DFT results

crystal  symmetry  system  functional  cubic force at classical thermal amplitudes (% of harmonic)  percentage contribution of four-phonon processes to the scattering of heat-carrying phonons  percentage of κ_lat carried by phonon coherences
CdAg₂GeTe₄  I-4, #82  T/K = 300  r²SCAN+rVV10  23  31  12
Bi₂Ni₄Hf₃Sb₂  I-42m, #121  T/K = 300  DFT (r2SCAN)  13  3  2
Ba₂CuB₂O₆  C2/m, #12  T/K = 300  DFT (r2SCAN)  15  17  7
α-dilithium oxide  -  T/K = 300  DFT (r2SCAN)  16  11  3